Ti4AlN3 MAX phase
functional: DFT (PBEsol)
conventional cell volume (16 atoms): 177.1 Å³
volume per atom: 11.07 Å³

trigonal Li3AcAs2 (P-3m1)
functional: r2SCAN meta-GGA
conventional cell volume: 123.3 Å³
number of formula units Z: 1
volume per atom: 20.54 Å³

hexagonal Ta6FeAlGa (P-6)
functional: SevenNet-l3i5 (machine-learned potential)
conventional cell volume: 153.8 Å³
number of atoms in the cell: 9
volume per atom: 17.09 Å³

orthorhombic La2Ag3AuSi4 (C222)
functional: DFT (PBEsol)
conventional cell volume: 381.1 Å³
number of formula units Z: 2
volume per atom: 19.05 Å³

rhombohedral BaLa2Si2O8 (R-3)
functional: r2SCAN meta-GGA
conventional cell volume (hexagonal axes, 39 atoms): 525.7 Å³

rhombohedral PaHSe2 (R3m)
functional: r2SCAN+rVV10
conventional cell volume (hexagonal axes): 258.8 Å³
number of formula units Z: 3

SrThV2O8 (I-4m2)
functional: r2SCAN meta-GGA
conventional cell volume: 356.4 Å³
number of atoms in the cell: 24
volume per atom: 14.85 Å³

tetragonal SrCe2O2 (I4/mmm)
functional: r2SCAN meta-GGA
conventional cell volume: 317.2 Å³
number of atoms in the cell: 10